Q: What does PBEsol give for CuAu-type InGaP₂?
A: The volume of the conventional unit cell is 90.32 Å³ and the number of atoms in the cell is 4.